First-principles data

Formula, Symmetry, Method, Remark, Bulk over shear modulus, Longitudinal sound speed [km/s], Transverse sound speed [km/s], Mean sound speed [km/s], Debye temperature [K], Minimum lattice thermal conductivity [W/(m K)]
barium strontium aluminum arsenide (Ba2SrAl2As4), C2/m, r2SCAN+rVV10, -, 1.67, 4.06, 2.34, 2.60, 255, 0.53
manganese gallium selenide (Mn2Ga2Se5), P-3m1, r2SCAN+rVV10, -, 1.92, 3.68, 2.04, 2.27, 239, 0.54
intermetallic Fe2Rh2Pt5, Fmmm, r2SCAN, "metallic, and in good metals electrons carry most of the heat", 2.50, 4.75, 2.43, 2.72, 333, 0.90
BaGeSe3, C2/m, r2SCAN+rVV10, -, 3.04, 2.95, 1.41, 1.59, 153, 0.34